Computed values

When ZnSiF6·6H2O [No. 148] is calculated with r²SCAN+rVV10, the unit-cell volume (hexagonal axes) is 673.1 Å³ and the number of formula units Z is 3.
We ran r²SCAN+U on AlCoF6Fr [No. 74] and found that its unit-cell volume is 531.0 Å³, its number of atoms in the cell is 36 and its volume per atom is 14.75 Å³.
When NbOCl2 (niobium oxydichloride) [No. 12] is calculated with r²SCAN+rVV10, the unit-cell volume is 320.0 Å³ and the number of formula units Z is 4.
When BiLi2PuS4 [No. 10] is calculated with r2SCAN meta-GGA, the unit-cell volume is 172.7 Å³, the number of atoms in the cell is 8 and the volume per atom is 21.59 Å³.